First-principles data

CoTaZr (Fddd, No. 70) / r2SCAN / distance to the convex hull: 86 meV atom⁻¹ / energy of cohesion: 6.25 eV atom⁻¹ / DOS at the Fermi level: 0.75 per eV per atom / unrenormalized Sommerfeld coefficient γ_0: 5.34 mJ/(mol K²) / ρ_calc: 11.07 g cm⁻³ / formation energy per atom including spin-orbit coupling: -0.137 eV atom⁻¹
NaFeO2 (Pna21) / r2SCAN+U / phonon contribution to the entropy (T = 50 K): 5.6 J/(mol K) / phonon contribution to the entropy (T = 100 K): 21.6 J/(mol K) / phonon contribution to the entropy (T = 200 K): 56.4 J/(mol K) / phonon contribution to the entropy (T = 298 K): 85.2 J/(mol K) / phonon contribution to the entropy (T = 600 K): 146.4 J/(mol K) / phonon contribution to the entropy (T = 1000 K): 195.2 J/(mol K); vs measured: standard entropy 88.3 J/(mol K) (orthorhombic, 298 K)
CaLaRhCu (Amm2) / r2SCAN / distance to the convex hull: 74 meV atom⁻¹ / energy of cohesion: 4.22 eV atom⁻¹ / DOS at the Fermi level: 0.54 per eV per atom / unrenormalized Sommerfeld coefficient γ_0: 5.08 mJ/(mol K²) / ρ_calc: 6.01 g cm⁻³
Ca2Ag9Sn (R-3m) / r2SCAN / distance to the convex hull: 126 meV atom⁻¹ / energy of cohesion: 2.87 eV atom⁻¹ / DOS at the Fermi level: 0.31 per eV per atom / unrenormalized Sommerfeld coefficient γ_0: 8.9 mJ/(mol K²) / ρ_calc: 7.74 g cm⁻³ / formation energy per atom including spin-orbit coupling: -0.097 eV atom⁻¹
RhMo (P4/mmm, No. 123) / PBEsol+DMFT / electronic heat capacity coefficient: 2.780 mJ/(mol K²)
MoSi (P213, No. 198) / r2SCAN, harmonic / upper-to-lower edge frequency ratio of the lowest phonon band gap (r2SCAN, 1 if no gap): 1.11 / zero-point energy (r2SCAN): 45.3 meV atom⁻¹ / r²SCAN-calculated S_vib at 298 K: 50.0 J/(mol K)
AgNb2 (P4/nmm, No. 129) / PBEsol+DMFT / electronic heat capacity coefficient: 5.994 mJ/(mol K²)
Ag5Au4Al (P-1) / r2SCAN / distance to the convex hull: 33 meV atom⁻¹ / energy of cohesion: 3.27 eV atom⁻¹ / DOS at the Fermi level: 0.26 per eV per atom / unrenormalized Sommerfeld coefficient γ_0: 6.1 mJ/(mol K²) / ρ_calc: 13.14 g cm⁻³ / formation energy per atom including spin-orbit coupling: -0.110 eV atom⁻¹
Ta6Mg3O11 (P-3m1, No. 164) / r2SCAN / phonon contribution to the entropy (T = 50 K): 16 J/(mol K) / phonon contribution to the entropy (T = 100 K): 72 J/(mol K) / phonon contribution to the entropy (T = 200 K): 220 J/(mol K) / phonon contribution to the entropy (T = 298 K): 358 J/(mol K) / phonon contribution to the entropy (T = 600 K): 660 J/(mol K) / phonon contribution to the entropy (T = 1000 K): 902 J/(mol K)
Ir2CaO6 (Pnma, No. 62) / r2SCAN / isochoric heat capacity C_V at T = 50 K: 20.7 J/(mol K) / isochoric heat capacity C_V at T = 100 K: 63.9 J/(mol K) / isochoric heat capacity C_V at T = 200 K: 134.1 J/(mol K) / isochoric heat capacity C_V at T = 298 K: 171.9 J/(mol K) / isochoric heat capacity C_V at T = 600 K: 208.8 J/(mol K) / isochoric heat capacity C_V at T = 1000 K: 218.7 J/(mol K)
Al3Pd2Co (P-3m1, No. 164) / PBEsol / mean linear expansion coefficient α at 300 K: 12.14 10⁻⁶/K / average Grüneisen parameter at 300 K: 2.201 / C_p at 300 K: 142.14 J/(mol K) / third-law entropy at 298.15 K: 179.64 J/(mol K)
Rh6Ni8Ta (P-1, No. 2) / r2SCAN / distance to the convex hull: 89 meV atom⁻¹ / energy of cohesion: 5.27 eV atom⁻¹ / DOS at the Fermi level: 0.95 per eV per atom / unrenormalized Sommerfeld coefficient γ_0: 33.6 mJ/(mol K²) / ρ_calc: 11.27 g cm⁻³ / formation energy per atom including spin-orbit coupling: -0.086 eV atom⁻¹